r²SCAN+rVV10 run on C5H5AgN2O2 (P2_1/c, monoclinic) finished: in-plane electron effective mass = 3.0 mₑ, conduction-band density-of-states effective mass = 3.6 mₑ, conduction band effective density of states Nc at room temperature = 1.7e+20 cm^-3, ΔE to next CB = 0.00 eV, effective mass of a hole (m*h) = 3.7 mₑ, in-plane hole effective mass = 2.5 mₑ
r²SCAN+rVV10 run on cesium silver tantalum sulfide Cs2AgTaS4 (Fddd, orthorhombic) finished: maximum phonon frequency = 428 cm-1, average phonon frequency ⟨ω⟩ = 160 cm-1, Debye temperature from the first moment of the phonon density of states = 307 K, max. phononic bandgap width = 140 cm-1, E_ZPE = 29.8 meV atom⁻¹, specific heat at constant volume at 298 K = 0.271 J/g·K
r²SCAN run on calcium copper aluminum silicide CaCuAlSi2 (I-4m2, tetragonal) finished: imaginary part of the interband dielectric function at 0.5 eV = 18, imaginary part of the interband dielectric function at 0.75 eV = 12, imaginary part of the interband dielectric function at 1 eV = 13, imaginary part of the interband dielectric function at 1.25 eV = 12, imaginary part of the interband dielectric function at 1.5 eV = 12, imaginary part of the interband dielectric function at 2 eV = 18
GGA-PBEsol run on scandium tin oxide Sc6Sn2O (Fm-3m, cubic) (remark: without LO-TO splitting) finished: ω_max(Γ) = 408 cm-1